{"compound": "Fm-3m YB12(110) on Fm-3m PbSe(110)", "method": "r2SCAN+rVV10", "closest atomic contact across the interface [angstrom]": 2.05}
{"compound": "(HCl)₂(Cl₂)", "space_group": "Cm, monoclinic", "method": "r2SCAN+rVV10", "calculated VBM–CBM gap [eV]": 2.90}
{"compound": "Nb₂RuIr", "space_group": "P4/mmm, tetragonal", "method": "r2SCAN", "elastic stiffness constant C11 [GPa]": 308, "elastic stiffness constant C12 [GPa]": 230, "elastic stiffness constant C13 [GPa]": 216, "elastic stiffness constant C33 [GPa]": 396, "elastic stiffness constant C44 [GPa]": 86.8, "elastic stiffness constant C66 [GPa]": 66.3}
{"compound": "Au₈Sn₂Si", "space_group": "C2/m, monoclinic", "method": "r2SCAN", "calculated band gap including spin-orbit coupling [eV]": 0.00}
{"compound": "CdGa4P4S", "space_group": "R3m", "system": "(01-120) surface, ending in CdGa4P4 over S, from the bulk band edges", "method": "r2SCAN", "surface ionisation energy [eV]": 5.50}
{"compound": "SrNb₂V₂O₁₁", "space_group": "Cm, monoclinic", "method": "r2SCAN", "average Bader volume of Sr [Å3]": 17.3, "average Bader volume of Nb [Å3]": 9.0, "average Bader volume of V [Å3]": 7.7, "average Bader volume of O [Å3]": 16.5}
{"compound": "CoB2O4", "space_group": "C2/c", "system": "at 600 K", "method": "r2SCAN+U", "median free path ℓ of the phonons that carry heat [nm]": 7.7, "median group velocity of heat-carrying phonons [km s⁻¹]": 4.2, "median lifetime of the phonons responsible for heat conduction [ps]": 2.0}
{"compound": "Ba5Nb2.5Ta1.5O15", "space_group": "P-3m1", "system": "random alloy", "method": "HSE06", "calculated band gap including spin-orbit coupling [eV]": 4.18, "calculated direct gap E_g^dir [eV]": 4.27, "calculated band-gap bowing [eV]": 0.40, "band gap bowing with SOC [eV]": 0.28}